NbPdTa (P4/nmm)
functional: DFT (PBEsol)
remark: without LO-TO splitting
highest zone-center phonon: 252 cm⁻¹

Pt$_3$Rb$_2$S$_4$ (Fmmm), -3% (001) biaxial strain
functional: DFT (PBEsol)
remark: doubtful
hole mass (harmonic mean over directions): 1.584 m_e

AgLi$_2$NbS$_4$ (Pmn2$_1$)
functional: r2SCAN meta-GGA
electron mass (along a): 1.6 m_e
electron mass (along c): 2.9 m_e
electron mass (along b): 8.0 m_e

amorphous SiO2/HfO2 with an oxide layer of 75% Ba and 25% Sc
functional: r2SCAN meta-GGA
remark: a learned potential made the glass
threshold shift: -1.13 V
added thickness: 2.88 Å
energy per cation from its crystalline oxide: -1.11 eV

B$_2$FeSiTa$_4$ (I4/mcm)
functional: r2SCAN meta-GGA
volume: 13.1 Å³ per atom

ordered In0.5Al0.25Ga0.25S0.25Se0.75 (No. 8)
functional: rMS-RPBEl
remark: doubtful: it includes the strain energy of another functional's geometry
energy of mixing from In2Ga2SSe3 and In2Al2SSe3 in the Cm structure: -6.410 meV/atom

BiMnWO6 (Cc)
functional: r²SCAN+U shifted to the HSE06 gap
computed onset above band gap: 0.22 eV
onset of direct absorption at 10 per μm: 3.01 eV
direct absorption at 589 nm: 0.00 per μm
efficiency of an ideal solar cell 0.5 μm thick by direct absorption: 5.2 %

Ti5Ta5Nb2 (P-1)
functional: r2SCAN meta-GGA
shear modulus: 42.9 GPa
Young's modulus: 118 GPa
Poisson ratio: 0.37
density: 10.4 g/cm³
hydrostatic bulk modulus: 153 GPa
universal anisotropy index: 0.40

Ba12Pd5Au (C2/m), (001) surface, ending in 3 Ba over 3 Pd
functional: r²SCAN+rVV10
work function: 2.50 eV

C$_{22}$H$_{30}$CuN$_4$O$_{14}$S$_2$ (P-1)
functional: r²SCAN+rVV10 shifted to the HSE06 gap
onset of direct absorption at 1 per μm: 5.25 eV
computed onset above band gap: 1.15 eV
onset of direct absorption at 10 per μm: 6.23 eV
direct absorption at 589 nm: 0.00 per μm
efficiency of an ideal solar cell 0.5 μm thick by direct absorption: 0.0 %

As$_2$W (C2/m)
functional: HSE06 hybrid DFT
density of states within about 0.2 eV of the Fermi level: 0.216 states/eV per atom

Cu2CdO4 (I41/a)
functional: r2SCAN meta-GGA
elastic constant (C16): 19.1 GPa

TaTiSi4 (Cm)
functional: rev-vdW-DF2
computed band gap: 0.00 eV

CdInGaGeN4 (Pc)
functional: r²SCANh, of the electrons alone, at long wavelengths
birefringence: 0.043
refractive index: 2.428

BaMnF4 (Cmc21)
functional: r²SCAN+U
mean on site force constant (Ba): 102 N/m
mean on site force constant (Mn): 175 N/m
mean on site force constant (F): 76 N/m

C$_2$Cu$_2$N$_2$SSe (P3m1)
functional: HLE16
onset of strong absorption (10 per μm): 3.888 eV
reflectance at 589 nm: 12.43 %
refractive index at 589 nm: 2.089
extinction coefficient at 589 nm: 0.000
refractive index at 193 nm: 1.890
extinction coefficient at 193 nm: 0.623

monoclinic InNbO$_4$, bands: hse06, direction: fastest, kelvin: 300, field: 300, length: 50, height: 0.6
functional: ensemble Monte Carlo (on r²SCAN's valleys corrected by HSE06, with an input set by hand)
remark: with an input chosen by hand, with couplings borrowed from higher states
electron mobility along the field by Monte Carlo: 38 cm²/(V s)

La2Ni4AuSi3 (P-4m2)
functional: rSCAN
remark: doubtful: it includes the strain energy of another functional's geometry
formation energy: -0.66 eV per atom

FeIn$_3$Y$_8$ (P6$_3$mc)
functional: r2SCAN meta-GGA
nearest neighbours (Y–Fe): 2.69 Å
nearest neighbours (Y–In): 3.08 Å

O$_6$PtSbSr (P312)
functional: r2SCAN meta-GGA
Curie temperature: 141 K
mean field temperature: 203 K
Curie Weiss temperature: 203 K
magnon bandwidth: 170 meV

EuUO3 (Pnma)
functional: r²SCAN+U
field gradient Vzz (Eu): -14.3 ×10²¹ V/m²
field gradient's asymmetry (Eu): 0.55
quadrupole coupling size (Eu): 313 MHz
highest NQR line (Eu): 89.2 MHz

Ag$_4$La$_2$MgSn$_3$ (P-4m2)
functional: r2SCAN meta-GGA
states at the Fermi level per eV per atom of its element (La 5d): 0.73
states at the Fermi level per eV per atom of its element (La 4f): 0.087
states at the Fermi level per eV per atom of its element (Ag 4d): 0.055
states at the Fermi level per eV per atom of its element (Sn 5s): 0.017
states at the Fermi level per eV per atom of its element (Sn 5p): 0.37

monoclinic HfO$_2$, lithium interstitial complexed with a calcium-for-hafnium substitution (Li$_\text{i}$–Ca$_\text{Hf}$)
functional: PBE0
binding energy (positive if they attract) (Ca_Hf(-2) + Li_i(+1) → Ca_Hf–Li_i(-1)): 0.78 eV

Mg2FeWO6 (P1)
functional: HSE06 hybrid DFT
computed least direct gap: 2.31 eV
computed band gap with spin-orbit coupling: 2.16 eV

SbAsSe3 (P21/c)
functional: HSE06 hybrid DFT
computed least direct gap: 1.82 eV

O$_2$PtRb$_2$ (I4/mmm)
functional: r2SCAN meta-GGA
cohesive energy with spin-orbit coupling: 3.62 eV/atom

AgF (P6$_3$/mmc)
functional: r²SCAN + SOC
remark: The undoped crystal's own electrons and holes change the coefficient by 10 μV/K or more up to 10¹⁹ per cm³ at 300 K, up to 10²⁰ at 600 K and up to 10²¹ at 900 K, and the second set's often at heavier doping and lower temperature too. Those values, of which some even have their sign reversed, hang on the gap, and on giving electrons and holes the same relaxation time. r2SCAN usually makes a gap too narrow. HSE06 gives these bands a gap of 1.43 eV
undoped Seebeck coefficient (a, 300 K): -238 μV/K
undoped Seebeck coefficient (a, 600 K): -150 μV/K
undoped Seebeck coefficient (a, 900 K): -125 μV/K
undoped Seebeck coefficient (c, 300 K): -33 μV/K
undoped Seebeck coefficient (c, 600 K): -21 μV/K
undoped Seebeck coefficient (c, 900 K): -27 μV/K

Cd$_3$Hg$_2$S$_3$Te$_2$ (R3m)
functional: PET-OMat-S (machine-learned potential)
formation energy: -0.36 eV per atom

In$_2$LaNi$_2$ (C2/m)
functional: r2SCAN meta-GGA
interband ε2 (3 eV): 12
interband ε2 (5 eV): 7.8

As$_3$La$_2$Sr (P-3m1)
functional: r²SCAN+rVV10
colour CIELAB (L*): 55
colour CIELAB (a*): 4
colour CIELAB (b*): -5
colour CIELAB (C*): 7

Ru$_2$Sn$_7$Sr$_3$ (Cmmm)
functional: r2SCAN meta-GGA
resistivity times mean free path along worst axis: 46.0 ×10⁻¹⁶ Ω m²

C14H32I4P2Se2 (P-1)
functional: r²SCAN+rVV10
mean Bader charge (C): -0.26 e
mean Bader charge (H): 0.04 e
mean Bader charge (P): 1.93 e
mean Bader charge (Se): -0.33 e
mean Bader charge (I): -0.18 e